DFT results

With r²SCAN+rVV10 and r²SCAN, we obtain for BaGeAs$_{2}$ (I$\bar{4}$2d) an elastic constant C$_{11}$ of 98.8 GPa, an elastic constant C$_{12}$ of 47.7 GPa, an elastic constant C$_{13}$ of 27.4 GPa, an elastic constant C$_{33}$ of 49.4 GPa, an elastic constant C$_{44}$ of 18.3 GPa and an elastic constant C$_{66}$ of 26.2 GPa.
Calculations on Co2Ni3 (I4/mmm) with r²SCAN yield an elastic constant C$_{11}$ of 439 GPa, an elastic constant C$_{12}$ of 71.0 GPa, an elastic constant C$_{13}$ of 164 GPa, an elastic constant C$_{33}$ of 333 GPa, an elastic constant C$_{44}$ of 147 GPa and an elastic constant C$_{66}$ of 26.4 GPa.
With r²SCAN, we obtain for Sn$_{3}$IrNb$_{12}$ (Pmmm) an elastic constant C$_{11}$ of 322 GPa, an elastic constant C$_{12}$ of 113 GPa, an elastic constant C$_{13}$ of 116 GPa, an elastic constant C$_{22}$ of 327 GPa, an elastic constant C$_{23}$ of 113 GPa and an elastic constant C$_{33}$ of 320 GPa.
With r²SCAN+U, we obtain for FeZnAg$_{2}$F$_{7}$ weberite an elastic constant C$_{44}$ of 28.2 GPa, an elastic constant C$_{55}$ of 24.5 GPa and an elastic constant C$_{66}$ of 31.9 GPa.
With r²SCAN, we obtain for Zn$_{3}$Ti$_{5}$ (P4/mmm) an elastic constant C$_{11}$ of 190 GPa, an elastic constant C$_{12}$ of 57.1 GPa, an elastic constant C$_{13}$ of 113 GPa, an elastic constant C$_{33}$ of 135 GPa, an elastic constant C$_{44}$ of 122 GPa and an elastic constant C$_{66}$ of 42.5 GPa.
With r²SCAN, we obtain for ZnNi$_{4}$La (Cmmm) an elastic constant C$_{11}$ of 208 GPa, an elastic constant C$_{12}$ of 95.2 GPa, an elastic constant C$_{13}$ of 100 GPa, an elastic constant C$_{22}$ of 198 GPa, an elastic constant C$_{23}$ of 85.0 GPa and an elastic constant C$_{33}$ of 244 GPa.
With r²SCAN, we obtain for Ga$_{3}$Ru$_{4}$Zr$_{2}$ (C2/m) an elastic constant C$_{55}$ of 67.0 GPa, an elastic constant C$_{66}$ of 93.2 GPa, an elastic constant C$_{15}$ of 32.8 GPa and an elastic constant C$_{35}$ of -41.9 GPa.
Calculations on BiAuAg$_{6}$ (P$\bar{6}$m2) with r²SCAN yield an elastic constant C$_{11}$ of 120 GPa, an elastic constant C$_{12}$ of 81.4 GPa, an elastic constant C$_{13}$ of 73.1 GPa, an elastic constant C$_{33}$ of 143 GPa and an elastic constant C$_{44}$ of 21.6 GPa.
With r²SCAN, we obtain for Ba4FeOs2O12 (R-3m) an elastic constant C$_{11}$ of 221 GPa, an elastic constant C$_{12}$ of 92.4 GPa, an elastic constant C$_{13}$ of 66.1 GPa, an elastic constant C$_{33}$ of 173 GPa, an elastic constant C$_{44}$ of 51.0 GPa and an elastic constant C$_{14}$ of 13.9 GPa.
Calculations on Zr4Rh7Ge6 (Im-3m) with r²SCAN yield an elastic constant C$_{11}$ of 295 GPa, an elastic constant C$_{12}$ of 135 GPa and an elastic constant C$_{44}$ of 108 GPa.
Calculations on BeLiBO$_{3}$ (P$\bar{1}$) with r²SCAN yield an elastic constant C$_{45}$ of -4.5 GPa, an elastic constant C$_{46}$ of -17.9 GPa and an elastic constant C$_{56}$ of -1.0 GPa.
With r²SCAN, we obtain for In$_{3}$RuSc (Pm$\bar{3}$m) an elastic constant C$_{11}$ of 132 GPa, an elastic constant C$_{12}$ of 93.3 GPa and an elastic constant C$_{44}$ of 76.3 GPa.
Calculations on C12H19NO3 (P1) with r²SCAN+rVV10 yield an elastic constant C$_{24}$ of -0.4 GPa, an elastic constant C$_{25}$ of -0.5 GPa, an elastic constant C$_{26}$ of 0.5 GPa, an elastic constant C$_{34}$ of -2.1 GPa, an elastic constant C$_{35}$ of -0.3 GPa and an elastic constant C$_{36}$ of -1.4 GPa.
With r²SCAN, we obtain for AlNb$_{5}$ (Cmmm) an elastic constant C$_{44}$ of 55.2 GPa, an elastic constant C$_{55}$ of 80.3 GPa and an elastic constant C$_{66}$ of 40.6 GPa.
With r²SCAN, we obtain for La2CoRuGe2 (P-4m2) an elastic constant C$_{11}$ of 148 GPa, an elastic constant C$_{12}$ of 49.6 GPa, an elastic constant C$_{13}$ of 41.0 GPa, an elastic constant C$_{33}$ of 73.4 GPa, an elastic constant C$_{44}$ of 23.1 GPa and an elastic constant C$_{66}$ of 87.1 GPa.
Calculations on Bi2Cu2ScO4Se2 (I4/mmm) with r²SCAN+rVV10 yield an elastic constant C$_{11}$ of 168 GPa, an elastic constant C$_{12}$ of 94.5 GPa, an elastic constant C$_{13}$ of 40.4 GPa, an elastic constant C$_{33}$ of 101 GPa, an elastic constant C$_{44}$ of 34.8 GPa and an elastic constant C$_{66}$ of 82.5 GPa.